First-principles data

Pt2SnVSe6 [P21/m] | r2SCAN+rVV10 | unit-cell volume: 886.8 Å³ | number of formula units Z: 4
Nb2CSe2 [R-3m] | r2SCAN+D3(BJ) | unit-cell volume (hexagonal axes): 259.9 Å³ | number of atoms in the cell: 15
HfCoSi [Pnma] | DFT (PBEsol) | unit-cell volume (Z = 4): 168.3 Å³ | volume per atom: 14.02 Å³
Al2PSb [Cm] | SevenNet-l3i5 (machine-learned potential) | unit-cell volume: 201.9 Å³ | number of formula units Z: 2 | volume per atom: 25.24 Å³
Ga3InP4 [R3m] | GFN1-xTB (tight binding) | unit-cell volume (hexagonal axes): 555.5 Å³ | number of formula units Z: 3 | volume per atom: 23.15 Å³
SrNi5As3 [Cmcm] | DFT (PBE) | unit-cell volume: 549.4 Å³ | number of formula units Z: 4 | volume per atom: 15.26 Å³
HfTi3Si4 [Pmmm] | DFT (PBEsol) | unit-cell volume (8 atoms): 118.9 Å³ | volume per atom: 14.86 Å³
zincblende aluminium phosphide [F-43m] | DFT (PBE) | unit-cell volume (Z = 4): 166.9 Å³